Calculated properties

* Rh2Ir3 (I4/mmm), (105) surface: r2SCAN adsorption energy of whole H2O in r2SCAN -0.43 eV
* (001) Ta$_2$RuAu surface (Pmma): r2SCAN adsorption energy of whole H2O in r2SCAN -0.68 eV
* Mn2ZnN (Cmcm), (010) surface: r2SCAN adsorption energy of whole H2O in r2SCAN -0.38 eV